First-principles data

| crystal | space group | system | method | remark | result |
|---|---|---|---|---|---|
| CuFeCr2O7 (copper iron chromium oxide) | P1 | - | HSE06 | - | magnitude of the largest Fe magnetic moment within atomic spheres 3.95 μB; magnitude of the largest Cr magnetic moment within atomic spheres 1.50 μB; magnitude of the largest Cu magnetic moment within atomic spheres 0.75 μB; magnitude of the largest O magnetic moment within atomic spheres 0.18 μB |
| CsSrVSe4 (cesium strontium vanadium selenide) | P21/m | - | r2SCAN+rVV10 | - | E_form -1.45 eV atom⁻¹ |
| Ba2Cu2RhF12 (barium copper rhodium fluoride) | P-1 | - | r2SCAN | - | 11 component of the elastic stiffness tensor in Voigt notation 92.2 GPa; 12 component of the elastic stiffness tensor in Voigt notation 51.8 GPa; 13 component of the elastic stiffness tensor in Voigt notation 50.8 GPa; 22 component of the elastic stiffness tensor in Voigt notation 106 GPa; 23 component of the elastic stiffness tensor in Voigt notation 45.9 GPa; 33 component of the elastic stiffness tensor in Voigt notation 87.7 GPa |
| LiTbO2 (lithium terbium oxide) | Pnma | - | r2SCAN shifted to the HSE06 gap | 4f levels left out | direct-transition absorption onset at α = 1 × 10⁴ cm⁻¹ 6.32 eV; calculated absorption onset relative to the band gap 0.09 eV; direct-transition absorption onset at α = 10 × 10⁴ cm⁻¹ 6.70 eV; direct contribution to the absorption coefficient at 589 nm 0.00 per μm; ideal solar cell efficiency η (thickness L = 0.5 μm, direct absorption) 0.0 % |
| RbTi2(PO4)3 | R-3c | - | PBE | - | G_iso 57.0 GPa; isotropic modulus of elasticity E 147 GPa; Poisson's ratio (polycrystalline average) 0.287; C11 164 GPa; C12 66.0 GPa; C13 95.4 GPa |
| AlZnAsSe | R3m | - | Boltzmann equation in r2SCAN | - | proportion of κL due to wave-like phonon tunnelling at 300 K (Boltzmann equation, r2SCAN) 0.30 %; κL,max/κL,min at 300 K (r2SCAN, BTE) 1.18; worst-direction phonon thermal conductivity kph at 300 K (Boltzmann transport, r2SCAN) 16.26 W/m·K; mean ratio of phonon line width to phonon frequency at 300 K (DFT-BTE, r2SCAN) 0.68 %; mean κ_lat at T = 300 K obtained by solving the phonon Boltzmann equation with r2SCAN force constants 18.25 W/m·K |
| LaFCl2 | R3m | uniaxial ε_[1-100] = +1.5%, ε⊥ = 0 | HSE06+D3 | - | mean nearest-neighbor separation 2.696 Å; shortest bond length from Cl to its first coordination sphere 2.978 Å; maximum first-shell bond length around chlorine 3.017 Å |
| HfFeIrAl | F-43m | - | r2SCAN + SOC | The undoped crystal's own electrons and holes change the coefficient by 10 μV/K or more up to 10¹⁹ per cm³ at 600 K and up to 10²⁰ at 900 K, and the second set's often at heavier doping and lower temperature too. Those values hang on the gap, and on giving electrons and holes the same relaxation time. HSE06 gives these bands a gap of 1.40 eV | 300 K intrinsic carrier concentration 8.2e+15 cm^-3; 600 K intrinsic carrier concentration 2e+18 cm^-3; 900 K intrinsic carrier concentration 1.8e+19 cm^-3 |
| TiTa2Ru4Al intermetallic | - | (110) thin film, roughly 9 Å in thickness, outermost Al sites occupied by Ga | HISS | - | calculated bandgap energy 0.00 eV |
| CsInF4·2H2O | C2/c | - | r2SCAN | - | bulk modulus K 26 GPa |
| La5Pd2Au intermetallic | I4/mcm | - | r2SCAN | - | average volume per atom 28.4 Å³/atom |
| Sr2PdGe2 (strontium palladium germanide) | C2/m | neutral point defect Va_Ge (9-fold site), 30-site supercell | HSE06 | - | N(E) within ~0.4 eV of EF 0.418 states/eV per atom |